DFT results

| crystal | symmetry | method | direction-averaged CLTE at 300 K [ppm/K] | Grüneisen constant γ at 300 K | heat capacity Cp at 300 K [J/(mol K)] | S_298.15 [J/(mol K)] | experimental value |
|---|---|---|---|---|---|---|---|
| rock-salt CsCl | Fm-3m | PET-OMAD-S (machine-learned potential) | 43.96 | 1.883 | 52.90 | 105.60 | CsCl (CsCl structure, Pm-3m): Grüneisen parameter 2.06 (high-temperature limit); CsCl (cubic, Pm-3m): linear thermal expansion coefficient 45 10⁻⁶/K, standard entropy 101.2 J/(mol K) (298 K); CsCl (sII): heat capacity 52.5 J/(mol K) (298.15 K) |
| rock-salt SrS | - | PBEsol | 13.33 | 1.449 | 48.10 | 67.94 | linear thermal expansion coefficient 14 10⁻⁶/K (rock salt, 298 K), heat capacity 49 J/(mol K), standard entropy 68.2 J/(mol K) (cubic, 298 K) |